{"compound": "Ru3La4C5", "space_group": "C2/m", "method": "r2SCAN", "number of electrons in occupied 5d states per La atom": 1.9, "centre of gravity of the occupied La 5d states with respect to the Fermi energy [eV]": -2.73, "number of electrons in occupied 4f states per La atom": 0.2, "centre of gravity of the occupied La 4f states with respect to the Fermi energy [eV]": -1.90, "number of electrons in occupied 4d states per Ru atom": 7.1, "centre of gravity of the occupied Ru 4d states with respect to the Fermi energy [eV]": -2.26}
{"compound": "AlZnPd2", "space_group": "P4/mmm", "method": "r2SCAN", "intraband plasma frequency [eV]": 7.45, "v_F,rms [×10⁵ m/s]": 9.43, "ρ_0λ product [×10⁻¹⁶ Ω m²]": 8.55, "lowest Drude plasma frequency [eV]": 7.28, "highest plasma frequency ω_p in any direction [eV]": 7.77, "ρ × λ (best axis) [×10⁻¹⁶ Ω m²]": 8.44}
{"compound": "Hg2C", "space_group": "Pn-3m", "method": "r²SCAN+rVV10", "cell volume per atom [A^3/atom]": 19.6}
{"compound": "HgGaSBr", "space_group": "P3m1", "method": "r²SCAN+rVV10", "in-plane (ab) hole effective mass [m_0]": 0.50, "hole effective mass along the c axis [m_0]": 1.3}